We ran HSE06 + spin-orbit coupling on the CdMgTe (Cd content 62.5%)–CdMgTe (Cd content 25%) heterointerface (substrate: CdS₀.₀₆₂₅Te₀.₉₃₇₅(001)) and found that its conduction band offset of the second layer with respect to the first layer is 0.353 eV, its valence band offset of the first layer with respect to the second layer is 0.260 eV, its calculated Eg(first layer) is 1.855 eV and its calculated Eg(second layer) is 2.468 eV.
We ran HSE06 + spin-orbit coupling on the In₀.₅₆₂₅Ga₀.₄₃₇₅As₀.₈₁₂₅P₀.₁₈₇₅–InGaAs (In content 43.75%) heterointerface (substrate: InP(001)) and found that its conduction band offset of the second layer with respect to the first layer is -0.070 eV, its valence band offset of the first layer with respect to the second layer is -0.068 eV, its calculated Eg(first layer) is 0.766 eV and its calculated Eg(second layer) is 0.627 eV.
When the ZnCdSe (Zn content 6.25%)–CdSSe (Se content 50%) heterointerface (substrate: MgSe₀.₇₅Te₀.₂₅(001)) is calculated with HSE06 + spin-orbit coupling, the conduction band offset of the second layer with respect to the first layer is 0.033 eV, the valence band offset of the first layer with respect to the second layer is 0.204 eV, the calculated Eg(first layer) is 1.410 eV and the calculated Eg(second layer) is 1.647 eV.
We ran HSE06 + spin-orbit coupling on the In₀.₀₆₂₅Al₀.₉₃₇₅As₀.₅P₀.₅–Ge heterointerface (substrate: Ge(110)) (remark: this method failed a lab check: barrier for electrons) and found that its conduction band offset of the second layer with respect to the first layer is 0.072 eV.
We ran HSE06 + spin-orbit coupling on AlAs0.8125Sb0.1875/Cd0.1875Mg0.8125S0.9375Te0.0625 on Ge(110) (remark: this method failed a lab check: barrier for electrons) and found that its conduction band offset of the second layer with respect to the first layer is 0.014 eV.
When the CaZr₀.₇₅Sn₀.₂₅O₃–KTa₀.₂₅Nb₀.₇₅O₃ heterointerface (substrate: SrTiO₃(001)) is calculated with a dielectric-dependent hybrid + spin-orbit coupling (remark: this method failed a lab check: barrier for electrons), the conduction band offset of the second layer with respect to the first layer is -3.199 eV.
When the LaGaO₃–PbTiO₃ heterointerface (substrate: K₀.₅Ag₀.₅NbO₃(001)) is calculated with a dielectric-dependent hybrid + spin-orbit coupling (remark: this method failed a lab check: barrier for electrons), the conduction band offset of the second layer with respect to the first layer is -2.01 eV.
We ran HSE06 + spin-orbit coupling on the InGaP (In content 75%)–CdMgSe (Cd content 6.25%) heterointerface (substrate: GaAs₀.₆₂₅Sb₀.₃₇₅(110)) (remark: this method failed a lab check: barrier for electrons) and found that its conduction band offset of the second layer with respect to the first layer is 0.625 eV.